Calculated properties

Compound  Theory  Remark  Allen-Feldman thermal conductivity at 600 K [W/(m·K)]
amorphous aluminum silicon lanthanum oxide (Al0.56Si0.3La0.14O1.65)  r2SCAN+rVV10  a learned potential made the glass; this method failed its lab check; its conductivities tend to be low  1.18